DFT results

1. Ga₂Se₂S (#44): rev-vdW-DF2 net moment 0.00 μB/formula unit
2. AgSbBr₄ (#13): r2SCAN+rVV10 total magnetic moment 0.00 μB/formula unit